1. orthorhombic Li2O5Si2 in Ccc2: r2SCAN band center of the strongest IR absorption 934 1/cm, integrated intensity of the strongest infrared absorption band 958 km/mol, total integrated IR intensity 5932 km/mol, maximum polar LO phonon wavenumber 1265 1/cm
2. tetragonal Ag3PtTi8 in P4/mmm: r2SCAN average Pt Bader charge -1.65 e, average Ag Bader charge -1.04 e
3. zinc-blende CdTe in F-43m, P on Te's site next to a vacancy of Te: HSE06 (remark: the host may rearrange around P_Te(+1)) pair binding energy (Fermi level at the valence band maximum, isolated defects minus complex) 0.36 eV
4. cubic NpO6PuRb2 in Fm-3m: r2SCAN+U minimum Np–O interatomic distance 2.08 Å, minimum Pu–O interatomic distance 2.24 Å, minimum Rb–O interatomic distance 3.06 Å